| Formula | Symmetry | Theory | Incompressibility [GPa] |
|---|---|---|---|
| trigonal InSn2Te3 (indium tin telluride) | P-3m1 | r2SCAN | 44 |